crystal  symmetry  method  remark  energy of mixing ΔE_mix (reference states: Li2S and Li2Se, both in space group Fm-3m) [meV per atom]
Li4SeS  P4/mmm  HSE06+D3(BJ)  doubtful: it includes the strain energy of another functional's geometry  6.698